DFT (r2SCAN) gives cubic Lu₃SnC (space group Pm-3m, #221) a real dielectric function ε1(633 nm) of 9.5 and an imaginary dielectric function ε2(633 nm) of 15.

DFT (r2SCAN) predicts that tetragonal CaCu₂Al₂ (space group I4/mmm, #139) has an ε″ (interband, 3 eV) of 6.1 and an ε″ (interband, 5 eV) of 5.7.

DFT (PBEsol) gives Sc5Sn3 (space group P63/mcm) a density of electronic states g(E) within roughly 0.4 eV on either side of the Fermi level of 0.769 states/eV per atom.

optB86b-vdW+SOC predicts that tetragonal TiNiRu₅ (space group P4/mmm, #123) has a density of electronic states g(E) within roughly 0.2 eV on either side of the Fermi level of 1.278 states/eV per atom.